Calculated properties

Crystal & Symmetry & Method & Magnetization M [Bohr magnetons per atom] \\
\hline
NbMoIrPt & #25 & LDA & 0.00 \\